At the HSE06 hybrid DFT level, BiTiNbO₆(0 0 1) (P1) (top layer a half layer of Bi, then O and O, from the bulk band edges) shows a surface ionization energy of 6.28 eV. At the r2SCAN meta-GGA level, RbSm(CO₃)₂(0 0 1) (C2/c) (top layer O, then O and O, from the bulk band edges) (remark: 4f levels left out) shows a surface ionization energy of 6.68 eV. At the r2SCAN+U level, the (001) surface of La2NiO4 (I4/mmm) (ending in O over La, from the bulk band edges) shows a surface ionization energy of 3.94 eV. According to HSEsol, Na₂LiRhH₆(1 1 0) (Fm3̄m) (film thickness 5.1 Å) has a surface ionization energy of 6.00 eV. At the TPSS level, the (0 0 1) facet of PtS₂ (platinum disulfide) (Fd3̄m) (film thickness 12.5 Å) shows a surface ionization energy of 5.53 eV. At the HSE06 hybrid DFT level, MgZn₄O₅(101̄0) (P3m1) (top layer Zn₅O₅, then Mg₂Zn₃O₅, from the bulk band edges) shows a surface ionization energy of 6.97 eV. At the r2SCAN meta-GGA level, FePdTeO₆(1 0 1) (P4₂nm) (top layer O, then Te, O and O, from the bulk band edges) shows a surface ionization energy of 5.81 eV. At the r2SCAN meta-GGA level, ZnSb₂(0 0 1) (P4₁2₁2) shows a surface ionization energy of 4.62 eV. According to r2SCAN meta-GGA, Si₂O(BO₃)₂(101̄0) (P321) has a surface ionization energy of 8.60 eV. At the r2SCAN+rVV10 level, Li₃CuS₂(1 2 1) (Ibam) shows a surface ionization energy of 4.29 eV. At the r2SCAN+U level, Y₂FeCrO₆(1 1 1) (P2₁/c) (top layer O, then 3 O, from the bulk band edges) shows a surface ionization energy of 5.84 eV. According to SCAN+rVV10, CdSiN₂(0 1 0) (Pna2₁) (film thickness 16.7 Å) has a surface ionization energy of 5.79 eV. According to r2SCAN meta-GGA, BeZnGe₂As₄(1 0 0) (I4̄) (film thickness 11.0 Å) has a surface ionization energy of 5.28 eV. At the r2SCAN meta-GGA level, Mg₂Ge₃O₈(1 1 0) (C2/m) (top layer O, then O and Mg, from the bulk band edges) shows a surface ionization energy of 7.99 eV. According to HSE06 hybrid DFT, MnAlSi(1 0 1) (I4mm) (top layer Al, then Mn, from the bulk band edges) has a surface ionization energy of 4.65 eV. At the HSE06 hybrid DFT level, the (101̄0) facet of In₂Se₃ (indium(III) selenide) (P3̄m1) (top layer Se (out of InSe), then In (out of InSe) and Se, from the bulk band edges) shows a surface ionization energy of 6.43 eV. At the HSE06 hybrid DFT level, the (100) surface of LaS2 (Pnma) (ending in half a plane of S over half a plane of S, LaS, LaS and S, from the bulk band edges) shows a surface ionization energy of 5.74 eV. According to r2SCAN meta-GGA, LiRhF₆(0001) (R3̄) (top layer a half layer of Li, then 3 F, from the bulk band edges) has a surface ionization energy of 9.06 eV. At the HSE06 hybrid DFT level, Ca₃AsBr₃(3 1 0) (Pm3̄m) (top layer CaAs (out of CaAsBr), then a half layer of Ca₂Br₂, CaAs (out of CaAsBr) and Ca₂Br₂, from the bulk band edges) shows a surface ionization energy of 4.97 eV. At the HSE06 hybrid DFT level, Ag₂HgGeTeS₃(1 1 0) (Cm) (top layer a half layer of Hg, then S, from the bulk band edges) shows a surface ionization energy of 5.64 eV. According to rev-vdW-DF2, a sheet of AlSe (+2% biaxial strain in its plane) has an ionization energy of 6.02 eV. According to r2SCAN meta-GGA, the (001) surface of Cu2Al2SeS3 (C2) (ending in Cu over Se, from the bulk band edges) has a surface ionization energy of 5.29 eV. At the HSE06 hybrid DFT level, marcasite iron ditelluride(1 0 0) (top layer Te, then Fe, from the bulk band edges) shows a surface ionization energy of 5.25 eV. According to r2SCAN meta-GGA, the (01-12) surface of La2SnO (P3121) has a surface ionization energy of 2.41 eV. According to r2SCAN+rVV10, Zn₅Te₄S(0 1 0) (Imm2) (top layer Zn, then Te, Te, Zn and ZnS, from the bulk band edges) has a surface ionization energy of 5.17 eV. At the r2SCAN+rVV10 level, NaCa₂Lu₂AsSe₂S₂(3 1 2̄) (C2/m) shows a surface ionization energy of 4.31 eV. According to r2SCAN+U, alpha-cobalt metavanadate(0 0 1) (C2/m) (top layer O, then V, from the bulk band edges) has a surface ionization energy of 6.73 eV. At the r2SCAN meta-GGA level, MgTiSb₂O₈(1 0 0) (Cmm2) shows a surface ionization energy of 7.74 eV. At the r2SCAN meta-GGA level, Mg₂ZnSb₂(011̄1) (P3m1) (top layer Sb, then Mg, from the bulk band edges) shows a surface ionization energy of 4.61 eV. According to r2SCAN meta-GGA, BaMg₂P₂(1 0 3) (I4/mmm) (top layer Mg, then P, from the bulk band edges) has a surface ionization energy of 3.89 eV. At the r2SCAN+D4+SOC level, fluorite-type radium fluoride(1 1 0) (film thickness 4.5 Å) shows a surface ionization energy of 6.78 eV. In experiments on InSb (F-43m), the surface ionisation energy is 4.8 eV (photoemission threshold). At the HSE06 hybrid DFT level, wurtzite indium antimonide(101̄0) (top layer InSb, then InSb, from the bulk band edges) shows a surface ionization energy of 4.77 eV.